Simulation summary

## CaCoAlSi₂ (space group I4̄m2)
r²SCAN results
unit cell volume: 161.5 Å³
number of atoms in the cell: 10

## Y₂Te₃ (diyttrium tritelluride) (space group Pnma)
r2SCAN+rVV10 results
unit cell volume: 604.2 Å³
number of formula units Z: 4

## Fe₂Ru₄MgGa (space group P4/mmm)
MACE-MPA-0 (machine-learned potential) results
unit cell volume: 109.6 Å³
number of atoms in the cell: 8

## Sc₃Hf₂ZrIr₆ (space group Cmmm)
HSE06 results
unit cell volume (Z = 2): 409.8 Å³

## Co5Pt2Ga (space group Amm2)
r²SCAN results
unit cell volume (Z = 2): 200.0 Å³

## Cd₂Zn₄S₅Se (space group R3m)
PET-MAD-S 1.6 (machine-learned potential) results
unit cell volume (hexagonal axes, 36 atoms): 790.1 Å³

## ilmenite silver bismuthate
r²SCAN results
unit cell volume (hexagonal axes, Z = 6): 441.9 Å³

## Bi₂InGaO₆ (space group P3̄m1)
LDA results
cell volume: 143.4 Å³
number of formula units Z: 1